beta-Si3N4 (space group P63/m), Al substituting for Si, 1 in 12
functional: r²SCAN
lattice constant a: 7.650 Å
lattice constant c: 2.917 Å
mean distance from the doped site to its 4 nearest neighbours: 1.828 Å
change in volume per atom: 1.626 %

C<sub>6</sub>H<sub>6</sub>AgLiN<sub>4</sub> (space group P2<sub>1</sub>/c)
functional: r2SCAN+rVV10
mean Bader basin volume (Li): 3.2 Å³
mean Bader basin volume (Ag): 25.1 Å³
mean Bader basin volume (C): 11.2 Å³
mean Bader basin volume (N): 21.7 Å³
mean Bader basin volume (H): 6.3 Å³

InAl<sub>2</sub>As<sub>3</sub> (space group Cc), magnesium atom occupying an aluminum lattice site, Wyckoff position 4a (0.0, 0.25, 0.5)
functional: r2SCAN+rVV10 with HSE06 band edges
transition level above valence band (0/-1): 0.04 eV
transition level below conduction band (0/-1): 1.99 eV

CrHfTe4 (space group P2/m)
functional: r2SCAN+rVV10
quadrupole coupling size (Hf): 718 MHz
highest NQR line (Hf): 150 MHz

amorphous (La<sub>2</sub>O<sub>3</sub>)<sub>0.381</sub>(SiO<sub>2</sub>)<sub>0.507</sub>(Al<sub>2</sub>O<sub>3</sub>)<sub>0.067</sub>(Sc<sub>2</sub>O<sub>3</sub>)<sub>0.045</sub>
functional: a learned potential
density: 4.749 g/cm³
number density: 68.041 atoms/nm³
mean coordination of the cations: 5.800

Rb<sub>2</sub>CdP<sub>2</sub>Se<sub>6</sub> (space group P2<sub>1</sub>/c)
functional: r2SCAN+rVV10
energy above hull: 0.0 meV/atom
cohesive energy: 3.13 eV/atom
density: 4.26 g/cm³
measured: density = 4.18 g/cm³ (monoclinic, calculated from X-ray cell)

Sc<sub>2</sub>NTe (space group R-3m)
functional: r²SCAN
calculated band gap: 0.00 eV

monoclinic HfO2 (space group P21/c), Sn on Hf's site next to interstitial N
functional: HSE06
remark: Sn_Hf–N_i(+5) may not be converged
metastable transition level above valence band (+5/+4): 0.34 eV
metastable transition level below conduction band (+5/+4): 5.34 eV

alpha-quartz SiO<sub>2</sub> (space group P3<sub>2</sub>21), carbon-carbon pair (C<sub>Si</sub>–C<sub>Si</sub>)
functional: HSE06
remark: the host may rearrange around C_Si–C_Si(-2); some electrons of C_Si–C_Si(-2) may be the host's own; some electrons of C_Si(-2) may be the host's own; the host may rearrange around C_Si(-2)
binding energy (positive if they attract) (C_Si(-2) + C_Si(0) → C_Si–C_Si(-2)): 1.62 eV

KAgMg<sub>2</sub>Cl<sub>6</sub> (space group C2/c)
functional: r2SCAN+rVV10
field gradient Vzz (K): -1.01 ×10²¹ V/m²
field gradient's asymmetry (K): 0.31
quadrupole coupling size (K): 1.47 MHz
highest NQR line (K): 0.745 MHz
field gradient Vzz (Ag): -11.1 ×10²¹ V/m²
field gradient's asymmetry (Ag): 0.10

P63/mmc Dy(10-11) on Fm-3m CaO(100)
functional: r2SCAN+rVV10 with HSE06 band edges
remark: this method failed a lab check: a barrier's change between two metals on one substrate; 4f levels left out
electron barrier: 0.537 eV
hole barrier: 4.77 eV

CaFeZn<sub>2</sub>H<sub>8</sub> (space group P-3)
functional: r²SCAN
electron mass (in the ab plane): 1.2 m_e
electron mass (along c): 0.54 m_e

Zr<sub>4</sub>Mo<sub>3</sub> (space group P6/mmm)
functional: r²SCAN
bulk modulus: 147 GPa

monoclinic K3US4 (space group P2/c)
functional: r2SCAN+rVV10
net moment: 0.00 μB/atom

CrTaO<sub>4</sub> (space group P2/c)
functional: r²SCAN
net moment: 0.00 μB/atom

VMn2NiP2 (space group Pmc21)
functional: r²SCAN
quadrupole coupling size (Ni): 6.62 MHz
highest NQR line (Ni): 3.46 MHz

orthorhombic Tl2ErF5 (space group Immm)
functional: r²SCAN
nearest neighbours (Er–F): 2.14 Å
nearest neighbours (Tl–F): 2.69 Å

SrCuGa<sub>2</sub>Sn (space group Imm2)
functional: BLYP
volume: 24.2 Å³/atom

PO<sub>2</sub> (space group I4<sub>1</sub>/amd)
functional: HSE06
calculated band gap: 0.00 eV

La4Ir2Au5 (space group P2/m)
functional: r²SCAN
permittivity at 633 nm (ε1): -0.18
permittivity at 633 nm (ε2): 17

ScTa3Ag4 (space group I4mm)
functional: r²SCAN
volume: 17.9 Å³/atom

ordered GaAs<sub>0.75</sub>P<sub>0.25</sub> (space group P-43m)
functional: r²SCAN
rms displacement along one axis at 298 K (Ga): 0.088 Å
rms displacement along one axis at 298 K (As): 0.081 Å
rms displacement along one axis at 298 K (P): 0.081 Å

Ba<sub>6</sub>CuAg<sub>2</sub> (space group P2<sub>1</sub>/c)
functional: r²SCAN
mean Bader charge (Ba): 0.78 e
mean Bader charge (Cu): -1.45 e
mean Bader charge (Ag): -1.62 e

C<sub>2</sub>Cl<sub>6</sub>Zn (space group P2<sub>1</sub>/c), under 2 GPa
functional: r2SCAN+D3(BJ)
volume: 21.3 Å³/atom